Ca2S (R-3m)
functional: r2SCAN+rVV10
R at λ = 450 nm: 4 %
R at λ = 550 nm: 28 %
R at λ = 633 nm: 53 %
R at λ = 650 nm: 57 %

La2GeS5 (P2_1/c), at 600 K
functional: r²SCAN
frequency below which phonons contribute 50% of κ_L: 36 cm⁻¹
frequency below which phonons contribute 90% of κ_L: 86 cm⁻¹

SrPt2AlSi (P4/nmm)
functional: r²SCAN
abs. cross section per particle volume (small sphere in water, 400–700 nm): 33 μm²/μm³
abs. cross section per particle volume (small sphere in water, 700–1350 nm): 5.2 μm²/μm³

ScMgTi (P4/nmm)
functional: r²SCAN
C11: 109 GPa
C12: 7.2 GPa
C13: 51.9 GPa
C33: 79.1 GPa
C44: 54.1 GPa
C66: 7.8 GPa